Computed values

[r²SCAN] LaY2Pt4 in Immm: enthalpy of formation = -1.26 eV per atom
[r²SCAN] LaNi2Bi2 in No. 129: Bi 6s orbital occupancy per atom = 1.7, band center ε_6s − EF of occupied Bi states = -11.52 eV, Bi 6p orbital occupancy per atom = 3.5, band center ε_6p − EF of occupied Bi states = -3.50 eV
[HSE] K6RhF12 in No. 2: calculated direct gap Eg^dir = 2.36 eV
[r²SCAN] SrRuSn3 in No. 107: average DOS within approximately ±0.2 eV of the Fermi level = 0.688 states/eV per atom
[r2SCAN + SOC] CuMgF6 in R-3: magnetocrystalline anisotropy energy per unit volume = 0.22 MJ/m³, magneto-crystalline anisotropy energy E_MCA = 0.12 meV per magnetic atom
[HSE] Cs4CdAs2 in R-3m: electron band mass = 0.28 m_e
[r²SCAN] K3H5P4O14 in No. 15: O 2p orbital occupancy per atom = 5.0, oxygen 2p band centre (filled states only, valence band top at zero) = -2.70 eV
[HSE] Ge3SeS2 in No. 62: calculated VBM–CBM gap = 1.59 eV
[r²SCAN] PZO in No. 14, at 300 kelvin: median mean free path (MFP) of heat-conducting phonons = 29 nm, thermal-conductivity-weighted median phonon group velocity = 2.1 km/s, median phonon lifetime (heat-carrying modes) = 16 ps
[r2SCAN+U] CdMn2SnO6 in No. 146: ΔE_hull = 50 meV/atom, density ρ = 6.30 g cm⁻³, spin-orbit-corrected formation energy per atom = -1.833 eV per atom
[r²SCAN] Ni14SnSb in No. 123, 119Sn Mössbauer resonance: Sn isomer shift δ (vs. CaSnO3 or SnO2) = 1.35 mm/s, Sn quadrupole splitting = -0.17 mm/s, principal component of the electric field gradient at the tin site = 2.05 ×10²¹ V/m², (Vxx − Vyy)/Vzz at the Sn site = 0.00
[r²SCAN] PaPd6Cu in No. 123: average interband dielectric loss factor ε″ over the 800–2500 nm band = 29